Within rev-vdW-DF2, rhodium (Rh) [Fm3̄m] is found to have a cell volume V (4 atoms) of 55.24 Å³.
Within r2SCAN+rVV10, MgAl₃O [Pm3̄m] is found to have a cell volume V (5 atoms) of 77.29 Å³.